DFT results

formula & symmetry & theory & ΔE to next VB (same spin) [eV] \\
\hline
CoO7Sr3Ta & Fmm2 & r2SCAN+U & 0.00 \\